The complex formed by Sn on the Hf site and Ta on the Hf site (Sn<sub>Hf</sub>–Ta<sub>Hf</sub>) in monoclinic hafnium oxide (P2<sub>1</sub>/c) was studied in r²SCAN, where its E(1+/1-) - E<sub>VBM</sub> equals 3.56 eV. Li on the Mg site (Li<sub>Mg</sub>) in tetragonal MgAl<sub>2</sub>SiN<sub>4</sub> (I-42m) was studied in HSE (remark: further charges may be stable), where its acceptor ionization energy (0/1-) equals 1.05 eV and its E<sub>CBM</sub> - E(0/1-) equals 3.43 eV. C on the O site (C<sub>O</sub>) in tetragonal La<sub>2</sub>Pd<sub>2</sub>O<sub>5</sub> (P4<sub>2</sub>/m) (site 8k at 0.2 0.59 0.24) was studied in r2SCAN with HSE06 band edges, where its E(2+/0) - E<sub>VBM</sub> equals 1.06 eV, its E<sub>CBM</sub> - E(2+/0) equals 1.81 eV, its acceptor ionization energy (0/1-) equals 2.02 eV and its E<sub>CBM</sub> - E(0/1-) equals 0.85 eV. As on the Si site (As<sub>Si</sub>) in orthorhombic MgSi<sub>2</sub>B<sub>12</sub> (Pnma) (site 4c at 0.42 0.25 0.1) was studied in HSE, where its E(1+/0) - E<sub>VBM</sub> equals 2.55 eV and its donor ionization energy (1+/0) equals 0.09 eV. La on the Ca site (La<sub>Ca</sub>) in trigonal Ca<sub>3</sub>SeS<sub>2</sub> (P-3m1) (site 2d at 1/3 2/3 0.33) was studied in r2SCAN with HSE06 band edges, where its E(1+/0) - E<sub>VBM</sub> equals 3.06 eV and its donor ionization energy (1+/0) equals 0.05 eV. Within HSE, F on the Se site (F<sub>Se</sub>) in monoclinic Ag<sub>2</sub>Ga<sub>2</sub>TeSe<sub>3</sub> (C2) (site 4c at 0.25 0.23 0.29) is found to have an E(1+/1-) - E<sub>VBM</sub> of 1.11 eV and an E<sub>CBM</sub> - E(1+/1-) of 0.26 eV. A native Se interstitial (Se<sub>i</sub>) in monoclinic Sr<sub>5</sub>SeS<sub>4</sub> (C2/m) was studied in r2SCAN+rVV10 with HSE06 band edges (remark: further charges may be stable), where its E(2+/0) - E<sub>VBM</sub> equals 0.52 eV and its E<sub>CBM</sub> - E(2+/0) equals 2.77 eV. Cr on the Ge site (Cr<sub>Ge</sub>) in rhombohedral barium hexafluorogermanate (R-3m) was studied in r2SCAN with HSE06 band edges (remark: Its formation energy is below zero at every Fermi level, so either the crystal takes up this defect in bulk, or a competing phase that would limit it isn't listed), where its E(1-/3-) - E<sub>VBM</sub> equals 7.91 eV and its E<sub>CBM</sub> - E(1-/3-) equals 0.65 eV.